Computed values

crystal; space group; functional; result
orthorhombic sodium trichloride; Cmcm, #63; DFT-r2SCAN; "unit cell volume 424.2 Å³; number of formula units Z 4"
orthorhombic BeHg₃SeTe₃; Amm2, #38; DFT-PBEsol; "unit cell volume 475.9 Å³; number of formula units Z 2; volume per atom 29.74 Å³"
cubic CuAg₃Cl₄; P4̄3m, #215; DFT-PBEsol; "unit cell volume (Z = 1) 188.9 Å³; volume per atom 23.61 Å³"
rhombohedral RaBaSe₂; R3̄m, #166; PET-MAD-S 1.6 (machine-learned potential); "unit cell volume (hexagonal axes) 458.9 Å³; number of atoms in the cell 12; volume per atom 38.24 Å³"
tetragonal aluminium phosphide; P4₂/mnm, #136; GFN1-xTB (tight binding); "unit cell volume (8 atoms) 180.1 Å³; volume per atom 22.52 Å³"
Ca2Au3Ga; Pmm2; DFT-r2SCAN; unit cell volume (6 atoms) 132.9 Å³
hexagonal Y₂Mn₂N₃Cl₃; P6̄m2, #187; DFT-PBE; "unit cell volume (10 atoms) 181.1 Å³; volume per atom 18.11 Å³"
rhombohedral Bi₂GeS₄; R3̄m, #166; r2SCAN+rVV10; unit cell volume (hexagonal axes, Z = 3) 509.7 Å³
trigonal ordered Si₀.₂₅Ge₀.₇₅O₂; P3, #143; DFT-PBE; "unit cell volume 211.3 Å³; number of atoms in the cell 12"
tetragonal TaRu; -; PET-OMat-S (machine-learned potential); "unit cell volume (Z = 1) 31.99 Å³; volume per atom 15.99 Å³"
cubic potassium hexachlorotungstate(IV); Fm3̄m, #225; DFT-r2SCAN; unit cell volume (Z = 4) 933.2 Å³
Ba2Mg4Sb3As; Cm; DFT (LDA); unit cell volume (20 atoms) 587.2 Å³
cubic MgInGa₄O₈; F4̄3m, #216; DFT-PBEsol; "unit cell volume (Z = 4) 627.6 Å³; volume per atom 11.21 Å³"
tetragonal strontium selenogallate; I422, #97; r2SCAN+rVV10; "unit cell volume 369.7 Å³; number of atoms in the cell 14"
triclinic H₂InBr₅; P1, #1; PET-OMat-S+D3(BJ) (machine-learned potential); "unit cell volume 230.3 Å³; number of formula units Z 1; volume per atom 28.79 Å³"
orthorhombic Ti₃PtB₄; Pmmm, #47; DFT-PBEsol; unit cell volume (Z = 1) 80.67 Å³
monoclinic copper iodate; P2₁/m, #11; r2SCAN+U+rVV10; "unit cell volume 253.3 Å³; number of formula units Z 2"
orthorhombic Ca₂Ti₂O₅S; Amm2, #38; PBE+U; "unit cell volume 289.2 Å³; number of formula units Z 2"
Hf4C3Sb; P63/mmc; DFT-r2SCAN; unit cell volume (Z = 2) 237.3 Å³
orthorhombic Co₂TiIn; Pmma, #51; DFT-r2SCAN; unit cell volume (8 atoms) 123.0 Å³
orthorhombic Mn₅Fe₂Ni₃; Cmmm, #65; DFT-PBEsol; "unit cell volume 226.5 Å³; number of atoms in the cell 20"
orthorhombic CaZn₃Se₄; Amm2, #38; DFT-PBE; "unit cell volume 443.4 Å³; number of atoms in the cell 16; volume per atom 27.71 Å³"
MnFePtNi; P4mm; DFT-PBEsol; unit cell volume (Z = 1) 50.23 Å³
cubic Ti₆PdIn; Pm3̄, #200; DFT-r2SCAN; "unit cell volume 136.1 Å³; number of formula units Z 1"